DFT results

Within r2SCAN+U, FeMg3Si2O8 (Pmc21) is found to have a mean electron effective mass of 0.60 m_e.
ZnS (P3m1) was studied in r2SCAN, where its electron density of states mass equals 0.20 m_e, its effective density of conduction states at 300 K equals 2.3e+18 per cm³, its distance to the next conduction band equals 0.02 eV, its hole mass equals 1.4 m_e, its hole density of states mass equals 1.9 m_e and its effective density of valence states at 300 K equals 6.6e+19 per cm³. As measured, ZnS (phase not stated) has a hole mass of 0.58 m_e (300 K, zincblende and wurtzite not distinguished).
The (010) surface of C2H6K3O8P (P-1) (ending in half a plane of K over H) was studied in r2SCAN+rVV10, where its outer atoms move out from slab middle (K) equals -0.29 Å.
MnLi4SiO6 (C2) was studied in r2SCAN+U shifted to the HSE06 gap, where its refractive index at 589 nm (perpendicular to the ab plane) equals 1.93, its refractive index at 589 nm (along b) equals 2.09 and its refractive index at 589 nm (along a) equals 2.10.
NiLu2O4 (Pbam) was studied in r2SCAN+U, where its volume equals 11.6 Å³/atom.
Sc2FeZn4Ge2 (I4/mmm) was studied in LAK, where its density of states within about 0.2 eV of the Fermi level equals 0.335 states/eV per atom, its spin polarisation near the Fermi level equals -7.28 % and its largest spin moment on one atom equals 2.688 μB.
Cd3Rb2SiAs4 (Cm) was studied in HSE06, where its calculated band gap equals 0.00 eV.
SnAg2Ca2 (P4/mbm) was studied in r2SCAN, where its plasma frequency equals 4.30 eV, its rms Fermi velocity equals 6.65 ×10⁵ m/s, its resistivity times mean free path equals 19.5 ×10⁻¹⁶ Ω m², its lowest plasma frequency equals 3.01 eV, its highest plasma frequency equals 6.10 eV and its resistivity times mean free path along best axis equals 11.0 ×10⁻¹⁶ Ω m².
Sn2Ni3Cu3 (P-6m2) (SL with (m, n) = (1, 1)) was studied in r2SCAN (remark: doubtful: two programs disagree under PBEsol), where its extinction coefficient at 589 nm equals 3.008.
Cr3Zn2O8 (P63mc) was studied in r2SCAN+U, where its effective density of valence states at 300 K equals 7.1e+20 per cm³, its distance to the next valence band of its spin equals 0.00 eV and its distance to the valence top of the other spin equals 0.60 eV.
AlBiO3 (R-3c) was studied in HSE06, where its calculated band gap equals 3.57 eV.
Au2Cu5Ge (I4/mmm) was studied in r2SCAN, where its states at the Fermi level per eV per atom of its element (Cu 3d) equals 0.11, its states at the Fermi level per eV per atom of its element (Au 5d) equals 0.089, its states at the Fermi level per eV per atom of its element (Ge 4s) equals 0.083 and its states at the Fermi level per eV per atom of its element (Ge 4p) equals 0.51.
Within r2SCAN with HSE06 band edges, Sb on amorphous ZrO2 (remark: a learned potential made the glass; doubtful) is found to have a hole barrier of 3.33 eV.
CsF(100) grown on Ba2ZrO4(001) was studied in r2SCAN+rVV10, where its work of separation equals 0.800 J/m², its shortest distance across equals 2.72 Å and its interface dipole equals -0.749 eV.
Within HSE06, the (110) face of B2SeS2 (I41md) (BS-terminated, with Se beneath, from the bulk band edges) is found to have a surface electron affinity of 3.02 eV.
Within PBEsol + SOC, Cd2Au4Ca (I4/mmm) is found to have a resistivity at 300 K (a) of 12 μΩ cm and a resistivity at 300 K (c) of 17 μΩ cm.